Simulation summary

Compound & Symmetry & Case & Functional & Result \\
\hline
orthorhombic CuS2Tm & Pnma, No. 62 & - & r2SCAN & electron mass parallel to the b-axis 0.31 mₑ; m_e*[001] 2.4 mₑ; electron m* (∥ a) 2.8 mₑ \\
rhombohedral cesium cyanide (CsCN) & R3m, No. 160 & - & PET-OMat-S (machine-learned potential) & bulk modulus K 15 GPa \\
monoclinic Mn3Na2PuS6 & C2/m, No. 12 & - & HSE06 & calculated minimum vertical gap between the valence and conduction bands 1.17 eV \\
tetragonal Fe3PtRh12 & P4/mmm, No. 123 & - & r2SCAN & abs(m_spin) on Fe (SOC) 3.36 μ_B \\
Sr3WO6 & P21/c & electrons & HSE06 + SOC & Seebeck coefficient (1e+18 cm⁻³ doping, 600 K) -653 μV K⁻¹; Seebeck coefficient (1e+19 cm⁻³ doping, 600 K) -456 μV K⁻¹; Seebeck coefficient (1e+20 cm⁻³ doping, 600 K) -269 μV K⁻¹; Seebeck coefficient (1e+21 cm⁻³ doping, 600 K) -124 μV K⁻¹ \\
hexagonal GeLaZn & P63/mmc, No. 194 & (11-28) facet & r2SCAN & E_vac − E_F 3.40 eV \\
tetragonal Ir2MgO6 & P42/mnm, No. 136 & (100) facet, 3 O termination above MgIr2 & r2SCAN & E_vac − E_F 6.20 eV \\
rhombohedral Cu3SeTe3V & R3m, No. 160 & - & r2SCAN & mean Bader charge on copper atoms 0.22 e; mean Bader charge on vanadium atoms 1.21 e; mean Bader charge on tellurium atoms -0.40 e; mean Bader charge on selenium atoms -0.67 e \\
orthorhombic KMnSe3Zr & Cmcm, No. 63 & - & r2SCAN+rVV10 & plasma frequency ω_p 1.97 eV; Fermi velocity v_F (rms) 3.71 ×10⁵ m/s; bulk resistivity × electron mean free path 49.8 ×10⁻¹⁶ Ω m²; minimum plasma energy ħω_p 0.24 eV; largest principal value of ω_p 2.70 eV; ρλ along the most favorable axis 27.7 ×10⁻¹⁶ Ω m² \\
CaPdAs & I41md & - & r2SCAN & ħω_p (intraband, unscreened) 3.85 eV; lowest principal unscreened plasma frequency 3.49 eV; lowest bulk plasmon energy 1.32 eV; width of the transparent window on the high-energy side of the plasmon 0.00 eV; −ε_1/ε_2 at 633 nm 0.00; α_s (opaque sample) 51 % \\
Gd2S3-type scandium oxide & - & (100) facet & r2SCAN & surface ionisation energy I at the semilocal level 7.08 eV; surface EA (semi-local DFT) 4.19 eV \\
monoclinic BCNd2 & C2/m, No. 12 & - & r2SCAN+rVV10 & volume 21.7 Å³ per atom \\
rhombohedral AsCa2I & R-3m, No. 166 & (10-14) facet & r2SCAN & γ_surf 0.42 J m⁻² \\
trigonal Au2CaSrZn2 & P-3m1, No. 164 & - & r2SCAN & rigidity modulus 18.3 GPa; modulus of elasticity 49.5 GPa; Poisson's ratio σ 0.35; density ρ 7.72 g/cm³; bulk modulus under hydrostatic loading 50.0 GPa; elastic anisotropy index Aᵁ 0.41 \\
monoclinic F4FeSb & C2/m, No. 12 & - & r2SCAN+U shifted to the HSE06 gap & n (E ∥ a, λ = 589 nm) 1.80; RI at 589 nm (along b) 1.86; RI (λ = 589 nm, ⊥ ab plane) 2.20 \\
Ti2Pd5Cu & I4/mmm & - & r2SCAN & maximum spin moment within an atomic sphere 0.56 μ_B; splitting between spin-up and spin-down bands averaged over the top 1 eV of filled states 0.068 eV; avg. spin splitting (CBM to CBM + 1 eV) 0.056 eV; highest degree of spin polarisation of an electric current 18 %; energy of the most stable non-altermagnetic spin configuration with respect to the most stable altermagnetic one 2.7 meV per magnetic atom \\